In3P2As (Imm2, no. 44); CHGNet 0.3.0 (machine-learned potential); unit cell volume: 329.9 Å³; number of formula units Z: 2
silver thioaluminate (AgAlS2) (R3m, no. 160); SOGGA; unit cell volume (hexagonal axes, 12 atoms): 212.9 Å³